First-principles data

Cr3 Mg2 O8 V1 [R-3m, #166], temperature: 600
functional: r2SCAN+U
four-phonon scattering fraction for heat-carrying modes at 600 K from the Boltzmann transport equation with r2SCAN+U: 5.4 %
r2SCAN+U BTE phonon MFP at 50% thermal conductivity accumulation at 600 K: 56.4 nm